Calculated properties

r²SCAN+rVV10 gives Ag₃AlSe₃ (P2₁/c, #14) a cell volume V (Z = 4) of 643.7 Å³ and a volume per atom of 22.99 Å³.